Simulation summary

At the r²SCAN level, Ca₄Bi₄O₈IBrCl₂ [Cm, monoclinic] shows a volume of the conventional unit cell of 800.8 Å³, a number of formula units Z of 2 and a volume per atom of 20.02 Å³.